Calculated properties

Within DFT (LDA), lithium orthotantalate (space group C2/m, No. 12) is found to have a cell volume V of 143.0 Å³, a number of formula units Z of 2 and a volume per atom of 8.941 Å³.

Within SevenNet-l3i5 (machine-learned potential), the Au-Mg compound Au2Mg (space group P63/mmc, No. 194) is found to have a cell volume V of 107.8 Å³, a number of formula units Z of 2 and a volume per atom of 17.96 Å³.